Q: What does DD-RSH-CAM give for the point defect Cl_O in Ba2Si3O8 in P21 (crystallographic site 2a located at 0.5, 0.36, 0.71)?
A: The charge-state transition level (+1/-1) referenced to the VBM is 5.34 eV and the charge-state transition level (+1/-1) under the CBM is 3.42 eV.

Q: What does r2SCAN give for scandium gold aluminum germanide (Sc3AuAl3Ge2) in P-62m?
A: The Al quadrupolar coupling magnitude is 2.56 MHz, the highest-frequency Al NQR line is 0.766 MHz, the Ge-site Vzz is -7.09 ×10²¹ V/m², the (Vxx − Vyy)/Vzz at the Ge site is 0.00, the Ge quadrupolar coupling magnitude is 33.6 MHz and the highest-frequency Ge NQR line is 5.60 MHz.

Task: estimate the r²SCAN+rVV10 result for rubidium copper plutonium bromide (Rb2CuPuBr6) in C2/m.
Answer: calculated min. direct gap 1.03 eV and calculated Eg (with SOC) 0.87 eV

Task: estimate the r2SCAN result for TiRhCuZn intermetallic in F-43m.
Answer: absorption cross section per unit volume of a small sphere in water from 400 to 700 nm 11 μm²/μm³ and absorption cross section per unit volume of a small sphere in water from 700 to 1350 nm 6.3 μm²/μm³

Task: estimate the r²SCAN+rVV10 result for BaLa2O4 in R-3m.
Answer: atomic volume 17.6 Å^3/atom

Task: estimate the r2SCAN result for cadmium gallium aluminum sulfide (CdGaAlS4) in I-4.
Answer: valence-band hole effective mass within the ab plane 1.7 mₑ and hole eff. mass (c direction) 1.5 mₑ

Task: estimate the PBE0@PBE result for KH2PO3S in Cm.
Answer: calculated min. direct gap 6.825 eV

Q: What does r²SCAN with HSE06 band edges give for Mg vacancy in Mg2SiSe4 in Pnma (site 4c at 0.23 0.25 0.49) (remark: further charges may be stable)?
A: The charge-state transition level (+2/0) referenced to the VBM is 0.27 eV, the charge-state transition level (+2/0) under the CBM is 2.80 eV, the charge-state transition level (-1/-2) referenced to the VBM is 1.09 eV and the charge-state transition level (-1/-2) under the CBM is 1.98 eV.

Q: What does HSE06+BSE give for SeO2 in P212121 (at a pressure of 1 GPa)?
A: The Eb^exc of the direct-exciton ground state is 0.995 eV, the energy of the lowest optically active exciton is 4.058 eV and the real part of the complex refractive index at 589 nm with excitonic effects is 2.218.
Experimentally, SeO2 (P42/mbc) at ambient pressure has a refractive index of 1.76 (at 589 nm).

Q: What does HISS give for AlBNP in Pmm2 (-2.4% [001] uniaxial strain)?
A: The calculated band gap is 0.00 eV.

Task: estimate the r2SCAN result for Nb3N in Cmcm.
Answer: magnetization M 0.00 Bohr magnetons per atom

Q: What does r2SCAN give for YAg4Al in F-43m?
A: The incompressibility is 96 GPa.

Task: estimate the r2SCAN result for UCo intermetallic in I213.
Answer: elastic stiffness constant C11 390 GPa, elastic stiffness constant C12 122 GPa and elastic stiffness constant C44 45.6 GPa

Task: estimate the HSE06 result for CsCl-type MgO.
Answer: calculated min. direct gap 5.29 eV and calculated Eg (with SOC) 4.19 eV
Measurements on MgO (Fm-3m) find a band gap of 7.7 eV (approximate).

Q: What does r2SCAN give for YTaSi in I4/mmm?
A: The enthalpy of formation is -0.64 eV atom⁻¹.

Task: estimate the r²SCAN+rVV10 result for amorphous silicon lithium sodium oxide (Li/(Si+Li+Na) = 0.25, Na/(Si+Li+Na) = 0.12) (remark: a learned potential made the glass; this method failed its lab check; its conductivities tend to be low).
Answer: Allen–Feldman thermal conductivity κAF at T = 100 K 0.461 W/m-K, Allen–Feldman thermal conductivity κAF at T = 150 K 0.643 W/m-K, Allen–Feldman thermal conductivity κAF at T = 200 K 0.769 W/m-K, Allen–Feldman thermal conductivity κAF at T = 250 K 0.859 W/m-K, Allen–Feldman thermal conductivity κAF at T = 400 K 1.01 W/m-K and Allen–Feldman thermal conductivity κAF at T = 500 K 1.07 W/m-K

Task: estimate the r2SCAN result for barium palladium tin phosphide (Ba2Pd6SnP) in R-3m.
Answer: unscreened intraband plasma energy 2.86 eV, lowest of the three principal unscreened plasma energies 2.20 eV, first (lowest) plasmon energy 10.41 eV, solar energy absorption of an opaque layer 49 %, visible light transmittance of a 10 nm film 30 % and width of the hyperbolic frequency range 0.00 eV

Q: What does revPBE0 give for Ca2GeS4 in P21/m (+2.4% [001] uniaxial strain)?
A: The calculated min. direct gap is 4.207 eV.

Q: What does PBEsol give for ordered GaAs0.25Sb0.75 in P-4m2?
A: The enthalpy of formation is -0.14 eV atom⁻¹.

Q: What does r²SCAN+rVV10 give for amorphous Se-Ge-As (32 at.% Ge and 29 at.% As, balance Se) (remark: a learned potential made the glass; this method failed its lab check; its conductivities tend to be low)?
A: The Allen–Feldman thermal conductivity κAF at T = 600 K is 0.189 W/m-K.

Q: What does r2SCAN give for MgSeO4 in Cmce (temp. 300 K)?
A: The κL,a is 2.1 W/m-K, the lattice thermal conductivity along the b axis is 2.2 W/m-K and the c-axis lattice thermal conductivity is 2.3 W/m-K.

Q: What does r2SCAN give for barium beryllium fluoride (BaBeF4) in Pnma?
A: The phonon contribution to the Helmholtz free energy (T = 50 K) is 61 meV atom⁻¹, the phonon contribution to the Helmholtz free energy (T = 100 K) is 58 meV atom⁻¹, the phonon contribution to the Helmholtz free energy (T = 200 K) is 43 meV atom⁻¹, the phonon contribution to the Helmholtz free energy (T = 298 K) is 21 meV atom⁻¹, the phonon contribution to the Helmholtz free energy (T = 600 K) is -84 meV atom⁻¹ and the phonon contribution to the Helmholtz free energy (T = 1000 K) is -279 meV atom⁻¹.

Q: What does r2SCAN give for francium rubidium lutetium fluoride (Fr2RbLuF6) in Fm-3m?
A: The energy above hull (E_hull) is 0.0 meV atom⁻¹, the ρ is 6.10 g/cm^3 and the formation energy E_f calculated with spin–orbit coupling (SOC) is -3.533 eV atom⁻¹.

Task: estimate the r²SCAN+U result for cesium iron fluoride (CsFe2F6) in Pnma.
Answer: mean Cs on-site force constant 24 N/m, mean Fe on-site force constant 264 N/m and mean F on-site force constant 108 N/m

Q: What does DD-r²SCANH with spin-orbit coupling give for CdIn2GeN4 in Pnma?
A: The lowest direct band-to-band transition energy minus band gap in DD-r2SCANH is 0.00 eV.

Task: estimate the r²SCAN+U+rVV10 result for MnSn2(BO3)2 in C2/m.
Answer: hole effective mass along the a axis 2.4 mₑ, mh* (∥ b) 4.8 mₑ and hole effective mass mh* normal to the (001) plane 10 mₑ

Q: What does r²SCAN+rVV10 give for C6H6ClN in Pnma?
A: The N-site Vzz is -9.18 ×10²¹ V/m², the (Vxx − Vyy)/Vzz at the N site is 0.19, the N quadrupolar coupling magnitude is 4.54 MHz, the highest-frequency N NQR line is 3.62 MHz, the Cl-site Vzz is 34.0 ×10²¹ V/m² and the (Vxx − Vyy)/Vzz at the Cl site is 0.07.

Q: What does r²SCAN-L give for Ir3SiGe in P2/c (m/n superlattice, m = 2, n = 2)?
A: The density of states within about 0.4 eV of the Fermi energy is 0.240 states/eV per atom.

Task: estimate the r2SCAN result for Ag3ReBr2F6 in C2/m.
Answer: 4d-projected electron count per Ag site in the occupied bands 9.9, mean energy of the filled silver 4d states measured from the valence band edge -2.34 eV, 5d-projected electron count per Re site in the occupied bands 4.0, mean energy of the filled rhenium 5d states measured from the valence band edge -5.09 eV, 4p-projected electron count per Br site in the occupied bands 5.5 and mean energy of the filled bromine 4p states measured from the valence band edge -2.88 eV

Q: What does r²SCAN+rVV10 give for Cs6Ho21Te34Cl in C2/m?
A: The enthalpy of formation is -1.70 eV atom⁻¹.

Task: estimate the r2SCAN result for YGa2 in P6/mmm.
Answer: mean atoms-in-molecules (AIM) basin volume for Y 16.9 Å³ and mean atoms-in-molecules (AIM) basin volume for Ga 22.8 Å³

Task: estimate the r2SCAN result for lanthanum magnesium iridium arsenide (La2MgIr4As3) in P-4m2.
Answer: ε″ (interband, 0.5 eV) 30, ε″ (interband, 0.75 eV) 31, ε″ (interband, 1 eV) 26, ε″ (interband, 1.25 eV) 21, ε″ (interband, 1.5 eV) 13 and ε″ (interband, 2 eV) 17